Computed values

a magnesium oxide/InGaAs2 stack was studied in r2SCAN with hybrid band edges (remark: a learned potential made the glass; this method failed its lab check), where its conduction band offset (CBO, barrier for electrons) equals 2.218 eV and its valence band offset (VBO, barrier for holes) equals 2.922 eV.
Within PET-OMat-S (machine-learned potential), tetragonal Ti2Pd2Ni2InAl (space group P-4m2) is found to have a single-crystal elastic constant C44 of 71.00 GPa, a Poisson's ratio (Voigt–Reuss–Hill average) of 0.381, a longitudinal sound speed in the polycrystalline material of 4.996 km s⁻¹, a transverse elastic wave velocity in the polycrystal of 2.191 km s⁻¹ and an elastic Debye temperature θD of 299.5 K.